Computed values

phonons at Γ and the response to a field (r²SCAN) run on LiHfPdIn [F4̄3m, no. 216], temperature: 600, bands: hse06, carriers: holes, doping: 19 finished: DC dielectric constant specified in the AMSET settings = 26.4, effective polar optical phonon energy = 24 meV
phonons at Γ and the response to a field (r²SCAN) run on HgBe₂Te₃ [Cc, no. 9] finished: DC dielectric constant specified in the AMSET settings = 12.2, effective polar optical phonon energy = 16 meV
phonons at Γ and the response to a field (r²SCAN+rVV10) run on Ag₂Te₁₇ [C2, no. 5], temperature: 600, bands: hse06, carriers: electrons, doping: 19 finished: DC dielectric constant specified in the AMSET settings = 38.8, effective polar optical phonon energy = 12 meV
phonons at Γ and the response to a field (r²SCAN+rVV10) run on Ag2CdSiTe4 [I-4], temperature: 600, bands: hse06, carriers: electrons, doping: 19 finished: DC dielectric constant specified in the AMSET settings = 11.2, effective polar optical phonon energy = 18 meV